r²SCAN run on CsCuTiSe3 [Cmcm] finished: cell volume = 609.8 Å³, number of formula units Z = 4, volume per atom = 25.41 Å³
PET-OMat-S (machine-learned potential) run on BeFeCo2 [P4/mmm] finished: cell volume = 40.49 Å³, number of atoms in the cell = 4, volume per atom = 10.12 Å³